Calculated properties

When LiAg2YBr6 (space group #148) is calculated with r²SCAN+rVV10, the average partial charge on lithium by Bader partitioning is 0.91 e, the average partial charge on silver by Bader partitioning is 0.52 e, the average partial charge on yttrium by Bader partitioning is 2.11 e and the average partial charge on bromine by Bader partitioning is -0.68 e.

When TbCoGa5 (space group #123) is calculated with r2SCAN meta-GGA, the average partial charge on terbium by Bader partitioning is 1.34 e, the average partial charge on cobalt by Bader partitioning is -0.56 e and the average partial charge on gallium by Bader partitioning is -0.15 e.

When Y8Ni2S (space group #12) is calculated with r2SCAN meta-GGA, the average partial charge on yttrium by Bader partitioning is 0.86 e, the average partial charge on nickel by Bader partitioning is -2.57 e and the average partial charge on sulfur by Bader partitioning is -1.77 e.

When Ba6RhSe2I3 (space group #12) is calculated with r²SCAN+rVV10, the average partial charge on barium by Bader partitioning is 1.26 e, the average partial charge on rhodium by Bader partitioning is -2.06 e, the average partial charge on selenium by Bader partitioning is -1.47 e and the average partial charge on iodine by Bader partitioning is -0.85 e.

We ran r2SCAN meta-GGA on La6Ag5 (space group Immm) and found that its average partial charge on lanthanum by Bader partitioning is 1.20 e and its average partial charge on silver by Bader partitioning is -1.44 e.

We ran r²SCAN+rVV10 on C12H16N2OS (space group P-1) and found that its average partial charge on carbon by Bader partitioning is 0.20 e, its average partial charge on hydrogen by Bader partitioning is 0.09 e, its average partial charge on oxygen by Bader partitioning is -1.22 e, its average partial charge on nitrogen by Bader partitioning is -1.32 e and its average partial charge on sulfur by Bader partitioning is -0.03 e.

We ran r2SCAN meta-GGA on Ca2Pt3CuSb4 (space group #115) and found that its average partial charge on calcium by Bader partitioning is 1.48 e, its average partial charge on platinum by Bader partitioning is -1.19 e, its average partial charge on copper by Bader partitioning is -0.02 e and its average partial charge on antimony by Bader partitioning is 0.16 e.

When LaScAgIn (space group #216) is calculated with r2SCAN meta-GGA, the average partial charge on lanthanum by Bader partitioning is 1.30 e, the average partial charge on scandium by Bader partitioning is 1.42 e, the average partial charge on silver by Bader partitioning is -1.17 e and the average partial charge on indium by Bader partitioning is -1.56 e.

We ran r²SCAN+U on PbCo2(HPO3)3 (space group #8) and found that its average partial charge on lead by Bader partitioning is 1.56 e, its average partial charge on cobalt by Bader partitioning is 1.48 e, its average partial charge on hydrogen by Bader partitioning is -0.59 e, its average partial charge on phosphorus by Bader partitioning is 3.66 e and its average partial charge on oxygen by Bader partitioning is -1.53 e.

When LiAgCaCl4 (space group #74) is calculated with r2SCAN meta-GGA, the average partial charge on lithium by Bader partitioning is 0.92 e, the average partial charge on silver by Bader partitioning is 0.60 e, the average partial charge on calcium by Bader partitioning is 1.60 e and the average partial charge on chlorine by Bader partitioning is -0.78 e.

When Sr3InBi3 (space group #62) is calculated with r²SCAN+rVV10, the average partial charge on strontium by Bader partitioning is 1.39 e, the average partial charge on indium by Bader partitioning is 0.17 e and the average partial charge on bismuth by Bader partitioning is -1.44 e.

We ran r²SCAN+rVV10 on C9H7Cl2NO (space group #2) and found that its average partial charge on carbon by Bader partitioning is 0.20 e, its average partial charge on hydrogen by Bader partitioning is 0.25 e, its average partial charge on oxygen by Bader partitioning is -1.21 e, its average partial charge on nitrogen by Bader partitioning is -1.37 e and its average partial charge on chlorine by Bader partitioning is -0.49 e.

When Sr2LaTaN4 (space group #31) is calculated with r2SCAN meta-GGA, the average partial charge on strontium by Bader partitioning is 1.47 e, the average partial charge on lanthanum by Bader partitioning is 1.86 e, the average partial charge on tantalum by Bader partitioning is 2.37 e and the average partial charge on nitrogen by Bader partitioning is -1.79 e.

When MgPd6Ag5 (space group Cmmm) is calculated with r2SCAN meta-GGA, the average partial charge on magnesium by Bader partitioning is 1.61 e, the average partial charge on palladium by Bader partitioning is -0.31 e and the average partial charge on silver by Bader partitioning is 0.05 e.

We ran r2SCAN meta-GGA on Y2PdPt (space group #11) and found that its average partial charge on yttrium by Bader partitioning is 1.69 e, its average partial charge on palladium by Bader partitioning is -1.55 e and its average partial charge on platinum by Bader partitioning is -1.84 e.

We ran r²SCAN+U+rVV10 on NaMnBr5 (space group #2) and found that its average partial charge on sodium by Bader partitioning is 0.88 e, its average partial charge on manganese by Bader partitioning is 1.42 e and its average partial charge on bromine by Bader partitioning is -0.46 e.

We ran r2SCAN meta-GGA on La2AuIn (space group P4/mmm) and found that its average partial charge on lanthanum by Bader partitioning is 1.34 e, its average partial charge on gold by Bader partitioning is -1.50 e and its average partial charge on indium by Bader partitioning is -1.18 e.

When Ba12Cl5F19 (space group P-62m) is calculated with r2SCAN meta-GGA, the average partial charge on barium by Bader partitioning is 1.69 e, the average partial charge on chlorine by Bader partitioning is -0.82 e and the average partial charge on fluorine by Bader partitioning is -0.85 e.

When Mg3Ga8Al3 (space group #71) is calculated with r2SCAN meta-GGA, the average partial charge on magnesium by Bader partitioning is 1.54 e, the average partial charge on gallium by Bader partitioning is -0.77 e and the average partial charge on aluminum by Bader partitioning is 0.52 e.

We ran r2SCAN meta-GGA on Ba2Pt4AuSn3 (space group #115) and found that its average partial charge on barium by Bader partitioning is 1.35 e, its average partial charge on platinum by Bader partitioning is -1.01 e, its average partial charge on gold by Bader partitioning is -0.39 e and its average partial charge on tin by Bader partitioning is 0.58 e.

When CsUPuO6 (space group #74) is calculated with r²SCAN+U, the average partial charge on cesium by Bader partitioning is 0.93 e, the average partial charge on uranium by Bader partitioning is 3.05 e, the average partial charge on plutonium by Bader partitioning is 2.67 e and the average partial charge on oxygen by Bader partitioning is -1.11 e.

When Sr2Ag3In6 (space group P-62m) is calculated with r2SCAN meta-GGA, the average partial charge on strontium by Bader partitioning is 1.42 e, the average partial charge on silver by Bader partitioning is -0.76 e and the average partial charge on indium by Bader partitioning is -0.09 e.

We ran r²SCAN+rVV10 on Ba2AuInTe5 (space group #36) and found that its average partial charge on barium by Bader partitioning is 1.40 e, its average partial charge on gold by Bader partitioning is -0.30 e, its average partial charge on indium by Bader partitioning is 0.78 e and its average partial charge on tellurium by Bader partitioning is -0.66 e.

When ScPdAl2 (space group #63) is calculated with r2SCAN meta-GGA, the average partial charge on scandium by Bader partitioning is 1.55 e, the average partial charge on palladium by Bader partitioning is -3.33 e and the average partial charge on aluminum by Bader partitioning is 0.89 e.